We ran DFT-r2SCAN on ScTiO (space group P4/nmm) and found that its shear modulus is 76 GPa and its Young's modulus is 194 GPa. When Mg8CuAs6 (space group P31m) is calculated with DFT-r2SCAN, the shear modulus is 22 GPa and the Young's modulus is 58 GPa. When Ti5Ru4Ga (space group P4/mmm) is calculated with DFT-r2SCAN, the shear modulus is 99.1 GPa, the Young's modulus is 255 GPa, the Poisson ratio is 0.29, the density is 8.11 g/cm³, the hydrostatic bulk modulus is 200 GPa and the universal anisotropy index is 0.16. When TaCrP4 (space group Cm) is calculated with DFT-r2SCAN, the shear modulus is 105 GPa, the Young's modulus is 250 GPa, the Poisson ratio is 0.19, the density is 6.73 g/cm³, the hydrostatic bulk modulus is 131 GPa and the universal anisotropy index is 0.31. When TlThF5 (space group P2_1/c) is calculated with DFT-r2SCAN, the shear modulus is 19.1 GPa, the Young's modulus is 50.1 GPa, the Poisson ratio is 0.31, the density is 7.65 g/cm³, the hydrostatic bulk modulus is 33.4 GPa and the universal anisotropy index is 2.8. We ran DFT-r2SCAN on Ta5Co4P4 (space group I4/m) and found that its shear modulus is 131 GPa, its Young's modulus is 335 GPa, its Poisson ratio is 0.28, its density is 12.4 g/cm³, its hydrostatic bulk modulus is 248 GPa and its universal anisotropy index is 0.05. We ran DFT-r2SCAN on CrRuP (space group Pnma) and found that its shear modulus is 111 GPa, its Young's modulus is 279 GPa, its Poisson ratio is 0.25, its density is 7.63 g/cm³, its hydrostatic bulk modulus is 186 GPa and its universal anisotropy index is 0.11. We ran DFT-r2SCAN on DyPtIn (space group P-62m) and found that its shear modulus is 34.9 GPa, its Young's modulus is 94.8 GPa, its Poisson ratio is 0.36, its density is 12.2 g/cm³, its hydrostatic bulk modulus is 110 GPa and its universal anisotropy index is 0.83. When SrRhZn2 (space group Cmcm) is calculated with DFT-r2SCAN, the shear modulus is 22.6 GPa, the Young's modulus is 59.2 GPa, the Poisson ratio is 0.31, the density is 6.30 g/cm³, the hydrostatic bulk modulus is 51.1 GPa and the universal anisotropy index is 0.75. When ReO3-type UO3 is calculated with r²SCAN+U, the shear modulus is 67 GPa and the Young's modulus is 176 GPa. We ran DFT-r2SCAN on Co3CdN (space group Pm-3m) and found that its shear modulus is 96 GPa and its Young's modulus is 247 GPa. We ran DFT-r2SCAN on RhPdCuZn (space group F-43m) and found that its shear modulus is 54.2 GPa, its Young's modulus is 148 GPa, its Poisson ratio is 0.37, its density is 10.6 g/cm³, its hydrostatic bulk modulus is 185 GPa and its universal anisotropy index is 4.9. We ran r²SCAN+rVV10 on MgGe4Se2 (space group R-3m) and found that its shear modulus is 39 GPa and its Young's modulus is 98 GPa. When SrMgPtZn2 (space group Imm2) is calculated with DFT-r2SCAN, the shear modulus is 23.2 GPa, the Young's modulus is 61.5 GPa, the Poisson ratio is 0.32, the density is 6.87 g/cm³, the hydrostatic bulk modulus is 58.0 GPa and the universal anisotropy index is 0.27. When KAsO2 (space group Cc) is calculated with DFT-r2SCAN, the shear modulus is 14 GPa and the Young's modulus is 35 GPa. When Heusler Rh2MnGe is calculated with DFT-r2SCAN, the shear modulus is 65.4 GPa, the Young's modulus is 178 GPa, the Poisson ratio is 0.36, the density is 10.1 g/cm³, the hydrostatic bulk modulus is 209 GPa and the universal anisotropy index is 1.5.